CsCl-type BaSe by r2SCAN+rVV10 → square root of the per-axis mean-square displacement (MSD) of Ba at 298 K 0.138 Å, square root of the per-axis mean-square displacement (MSD) of Se at 298 K 0.108 Å
BaAl2Te2Se2 (Cccm) by r2SCAN+rVV10 → square root of the per-axis mean-square displacement (MSD) of Ba at 298 K 0.137 Å, square root of the per-axis mean-square displacement (MSD) of Al at 298 K 0.115 Å, square root of the per-axis mean-square displacement (MSD) of Te at 298 K 0.117 Å, square root of the per-axis mean-square displacement (MSD) of Se at 298 K 0.121 Å
Zr4ON3 (No. 65) by r2SCAN meta-GGA → square root of the per-axis mean-square displacement (MSD) of Zr at 298 K 0.058 Å, square root of the per-axis mean-square displacement (MSD) of O at 298 K 0.074 Å, square root of the per-axis mean-square displacement (MSD) of N at 298 K 0.067 Å
Rb8I4Br3Cl (No. 166) by r2SCAN+rVV10 → square root of the per-axis mean-square displacement (MSD) of Rb at 298 K 0.181 Å, square root of the per-axis mean-square displacement (MSD) of I at 298 K 0.182 Å, square root of the per-axis mean-square displacement (MSD) of Br at 298 K 0.180 Å, square root of the per-axis mean-square displacement (MSD) of Cl at 298 K 0.186 Å
Ba3Sn2MoO9 (No. 12) by r2SCAN+U → square root of the per-axis mean-square displacement (MSD) of Ba at 298 K 0.074 Å, square root of the per-axis mean-square displacement (MSD) of Sn at 298 K 0.050 Å, square root of the per-axis mean-square displacement (MSD) of Mo at 298 K 0.051 Å, square root of the per-axis mean-square displacement (MSD) of O at 298 K 0.088 Å
Gd3Au3Bi4 (I-43d) by r2SCAN+rVV10 → square root of the per-axis mean-square displacement (MSD) of Gd at 298 K 0.096 Å, square root of the per-axis mean-square displacement (MSD) of Au at 298 K 0.101 Å, square root of the per-axis mean-square displacement (MSD) of Bi at 298 K 0.088 Å
CuCoFeF6 (P42nm) by r2SCAN+U → square root of the per-axis mean-square displacement (MSD) of Cu at 298 K 0.095 Å, square root of the per-axis mean-square displacement (MSD) of Co at 298 K 0.093 Å, square root of the per-axis mean-square displacement (MSD) of Fe at 298 K 0.093 Å, square root of the per-axis mean-square displacement (MSD) of F at 298 K 0.122 Å
Ba3MnRu2O9 (No. 164) by r2SCAN+U → square root of the per-axis mean-square displacement (MSD) of Ba at 298 K 0.075 Å, square root of the per-axis mean-square displacement (MSD) of Mn at 298 K 0.074 Å, square root of the per-axis mean-square displacement (MSD) of Ru at 298 K 0.053 Å, square root of the per-axis mean-square displacement (MSD) of O at 298 K 0.085 Å
YZrN2 (R-3m) by r2SCAN meta-GGA → square root of the per-axis mean-square displacement (MSD) of Y at 298 K 0.054 Å, square root of the per-axis mean-square displacement (MSD) of Zr at 298 K 0.055 Å, square root of the per-axis mean-square displacement (MSD) of N at 298 K 0.064 Å
CaCd2As2 (P-3m1) by r2SCAN meta-GGA → square root of the per-axis mean-square displacement (MSD) of Ca at 298 K 0.110 Å, square root of the per-axis mean-square displacement (MSD) of Cd at 298 K 0.113 Å, square root of the per-axis mean-square displacement (MSD) of As at 298 K 0.097 Å
η-Ti4Cu2O by r2SCAN meta-GGA → square root of the per-axis mean-square displacement (MSD) of Ti at 298 K 0.066 Å, square root of the per-axis mean-square displacement (MSD) of Cu at 298 K 0.074 Å, square root of the per-axis mean-square displacement (MSD) of O at 298 K 0.067 Å
CO2 (No. 136) by r2SCAN+rVV10 → square root of the per-axis mean-square displacement (MSD) of C at 298 K 0.196 Å, square root of the per-axis mean-square displacement (MSD) of O at 298 K 0.222 Å
BaYCuSe3 (No. 63) by r2SCAN+rVV10 → square root of the per-axis mean-square displacement (MSD) of Ba at 298 K 0.110 Å, square root of the per-axis mean-square displacement (MSD) of Y at 298 K 0.091 Å, square root of the per-axis mean-square displacement (MSD) of Cu at 298 K 0.122 Å, square root of the per-axis mean-square displacement (MSD) of Se at 298 K 0.094 Å
Ce(HCO2)3 (No. 160) by r2SCAN+U → square root of the per-axis mean-square displacement (MSD) of Ce at 298 K 0.077 Å, square root of the per-axis mean-square displacement (MSD) of H at 298 K 0.216 Å, square root of the per-axis mean-square displacement (MSD) of C at 298 K 0.113 Å, square root of the per-axis mean-square displacement (MSD) of O at 298 K 0.121 Å
GdVO4 (I41/amd) by r2SCAN meta-GGA → square root of the per-axis mean-square displacement (MSD) of Gd at 298 K 0.070 Å, square root of the per-axis mean-square displacement (MSD) of V at 298 K 0.068 Å, square root of the per-axis mean-square displacement (MSD) of O at 298 K 0.098 Å
monoclinic NaNiO2 by r2SCAN+U → square root of the per-axis mean-square displacement (MSD) of Na at 298 K 0.086 Å, square root of the per-axis mean-square displacement (MSD) of Ni at 298 K 0.058 Å, square root of the per-axis mean-square displacement (MSD) of O at 298 K 0.071 Å
Ba5Te4Se (Immm) by r2SCAN+rVV10 → square root of the per-axis mean-square displacement (MSD) of Ba at 298 K 0.112 Å, square root of the per-axis mean-square displacement (MSD) of Te at 298 K 0.111 Å, square root of the per-axis mean-square displacement (MSD) of Se at 298 K 0.118 Å
PrPO4 (No. 14) by r2SCAN meta-GGA → square root of the per-axis mean-square displacement (MSD) of Pr at 298 K 0.067 Å, square root of the per-axis mean-square displacement (MSD) of P at 298 K 0.064 Å, square root of the per-axis mean-square displacement (MSD) of O at 298 K 0.088 Å
half-Heusler ScPdSb (F-43m) by r2SCAN meta-GGA → square root of the per-axis mean-square displacement (MSD) of Sc at 298 K 0.078 Å, square root of the per-axis mean-square displacement (MSD) of Pd at 298 K 0.080 Å, square root of the per-axis mean-square displacement (MSD) of Sb at 298 K 0.073 Å
K4BeAs2 (No. 166) by r2SCAN+rVV10 → square root of the per-axis mean-square displacement (MSD) of K at 298 K 0.179 Å, square root of the per-axis mean-square displacement (MSD) of Be at 298 K 0.139 Å, square root of the per-axis mean-square displacement (MSD) of As at 298 K 0.153 Å
AgIn3As2Se2 (No. 115) by r2SCAN+rVV10 → square root of the per-axis mean-square displacement (MSD) of Ag at 298 K 0.213 Å, square root of the per-axis mean-square displacement (MSD) of In at 298 K 0.119 Å, square root of the per-axis mean-square displacement (MSD) of As at 298 K 0.109 Å, square root of the per-axis mean-square displacement (MSD) of Se at 298 K 0.139 Å
CuHg2AlTe4 (No. 31) by r2SCAN+rVV10 → square root of the per-axis mean-square displacement (MSD) of Cu at 298 K 0.145 Å, square root of the per-axis mean-square displacement (MSD) of Hg at 298 K 0.170 Å, square root of the per-axis mean-square displacement (MSD) of Al at 298 K 0.121 Å, square root of the per-axis mean-square displacement (MSD) of Te at 298 K 0.124 Å
SnSb4Se7 (P-3m1) by r2SCAN+rVV10 → square root of the per-axis mean-square displacement (MSD) of Sn at 298 K 0.129 Å, square root of the per-axis mean-square displacement (MSD) of Sb at 298 K 0.140 Å, square root of the per-axis mean-square displacement (MSD) of Se at 298 K 0.119 Å
tetragonal FeCr2O4 by r2SCAN+U → square root of the per-axis mean-square displacement (MSD) of Fe at 298 K 0.079 Å, square root of the per-axis mean-square displacement (MSD) of Cr at 298 K 0.057 Å, square root of the per-axis mean-square displacement (MSD) of O at 298 K 0.068 Å
BaV(SO4)2 (No. 148) by r2SCAN+U → square root of the per-axis mean-square displacement (MSD) of Ba at 298 K 0.095 Å, square root of the per-axis mean-square displacement (MSD) of V at 298 K 0.077 Å, square root of the per-axis mean-square displacement (MSD) of S at 298 K 0.077 Å, square root of the per-axis mean-square displacement (MSD) of O at 298 K 0.103 Å
Ca5Ir3O12 (P-62m) by r2SCAN meta-GGA → square root of the per-axis mean-square displacement (MSD) of Ca at 298 K 0.076 Å, square root of the per-axis mean-square displacement (MSD) of Ir at 298 K 0.055 Å, square root of the per-axis mean-square displacement (MSD) of O at 298 K 0.075 Å
C40 MoSi2 by r2SCAN meta-GGA → square root of the per-axis mean-square displacement (MSD) of Mo at 298 K 0.046 Å, square root of the per-axis mean-square displacement (MSD) of Si at 298 K 0.061 Å
PbPdF4 (No. 140) by r2SCAN meta-GGA → square root of the per-axis mean-square displacement (MSD) of Pb at 298 K 0.104 Å, square root of the per-axis mean-square displacement (MSD) of Pd at 298 K 0.097 Å, square root of the per-axis mean-square displacement (MSD) of F at 298 K 0.136 Å
Ba4Ir2O9 (P-3m1) by r2SCAN meta-GGA → square root of the per-axis mean-square displacement (MSD) of Ba at 298 K 0.089 Å, square root of the per-axis mean-square displacement (MSD) of Ir at 298 K 0.061 Å, square root of the per-axis mean-square displacement (MSD) of O at 298 K 0.108 Å
Ti7O13 (No. 2) by r2SCAN+U → square root of the per-axis mean-square displacement (MSD) of Ti at 298 K 0.066 Å, square root of the per-axis mean-square displacement (MSD) of O at 298 K 0.073 Å
Ba2Cu(OH)6 (P21/c) by r2SCAN meta-GGA → square root of the per-axis mean-square displacement (MSD) of Ba at 298 K 0.098 Å, square root of the per-axis mean-square displacement (MSD) of Cu at 298 K 0.099 Å, square root of the per-axis mean-square displacement (MSD) of O at 298 K 0.118 Å, square root of the per-axis mean-square displacement (MSD) of H at 298 K 0.163 Å
Sc2(HPO3)3 (No. 176) by r2SCAN meta-GGA → square root of the per-axis mean-square displacement (MSD) of Sc at 298 K 0.114 Å, square root of the per-axis mean-square displacement (MSD) of H at 298 K 0.190 Å, square root of the per-axis mean-square displacement (MSD) of P at 298 K 0.110 Å, square root of the per-axis mean-square displacement (MSD) of O at 298 K 0.144 Å